monoclinic Zr₂ScLiO₆ (space group C2/m, #12) by DFT (PBEsol) → unit cell volume 574.1 Å³, number of atoms in the cell 40
orthorhombic Al₂Ga₂As₃Sb (space group Cmm2, #35) by MACE-MPA-0 (machine-learned potential) → unit-cell volume (16 atoms) 399.5 Å³
MnPtAuZn (space group P4mm) by DFT (r2SCAN) → unit cell volume (4 atoms) 60.72 Å³, volume per atom 15.18 Å³
tetragonal Ti₂CaSrO₆ (space group I4̄2m, #121) by DFT (PBEsol) → unit cell volume 228.3 Å³, number of atoms in the cell 20
orthorhombic IrB (space group Cmcm, #63) by DFT (r2SCAN) → conventional cell volume 92.00 Å³, number of formula units Z 4
NbNi2Al5 (space group I4/mmm) by DFT (r2SCAN) → unit cell volume (Z = 2) 220.8 Å³
tetragonal Ag₂RhZr (space group I4/mmm, #139) by DFT (PBEsol) → unit-cell volume (8 atoms) 132.2 Å³
trigonal Sn₃TaSSe₇ (space group P3m1, #156) by r²SCAN+D3(BJ)-ATM → unit cell volume 300.4 Å³, number of atoms in the cell 12, volume per atom 25.04 Å³
AuAlS2 (space group Pccm) by rev-vdW-DF2 → unit cell volume (8 atoms) 176.9 Å³, volume per atom 22.11 Å³
rhombohedral GaZnAsTe (space group R3m, #160) by HSE06+D3 → unit cell volume (hexagonal axes) 295.8 Å³, number of formula units Z 3
orthorhombic TaGe₂ (space group Fddd, #70) by DFT (PBEsol) → unit cell volume 381.9 Å³, number of atoms in the cell 24, volume per atom 15.91 Å³
hexagonal NiCsCl₃ (space group P6₃/mmc, #194) by MACE-MPA-0+D3(BJ) (machine-learned potential) → volume of the conventional unit cell (10 atoms) 267.6 Å³
monoclinic AlIn₂TlS₄ (space group C2/c, #15) by hybrid DFT (HSE06) → conventional cell volume (64 atoms) 1786 Å³
rhombohedral Al₃LuS₆ (space group R3, #146) by DFT (r2SCAN) → cell volume (hexagonal axes) 564.6 Å³, number of formula units Z 3
monoclinic WZnO₄ (space group P2/c, #13) by r²SCANh → volume of the unit cell 130.7 Å³, number of atoms in the cell 12, volume per atom 10.89 Å³
trigonal Rh₂TaB₂ (space group P3₁, #144) by DFT (r2SCAN) → unit-cell volume 183.8 Å³, number of atoms in the cell 15
tetragonal AlGaMnCr₃ (space group P4mm, #99) by PET-OMat-S (machine-learned potential) → unit cell volume 74.15 Å³, number of atoms in the cell 6
monoclinic Si₃Ge₂Sn (space group Cm, #8) by DFT (PBEsol) → volume of the conventional unit cell (Z = 2) 275.6 Å³
rhombohedral Hg₄MgS₄Se (space group R3m, #160) by BEEF-vdW → unit cell volume (hexagonal axes, 30 atoms) 830.7 Å³
C14 Laves phase Au₂K (space group P6₃/mmc, #194) by DFT (r2SCAN) → unit cell volume (12 atoms) 273.2 Å³
rhombohedral Pt₃ZnY₂ (space group R3̄m, #166) by rVV10 → cell volume V (hexagonal axes, Z = 3) 346.9 Å³, volume per atom 19.27 Å³
monoclinic ZnBa₂B₂S₆ (space group C2/m, #12) by DFT (r2SCAN) → unit cell volume 496.3 Å³, number of formula units Z 2
HfO2 (space group P3121) by DFT (PBE) → unit-cell volume 220.2 Å³, number of atoms in the cell 9, volume per atom 24.46 Å³
tetragonal Pd₂SrGeP (space group I4mm, #107) by SevenNet-l3i5 (machine-learned potential) → cell volume V (Z = 2) 191.8 Å³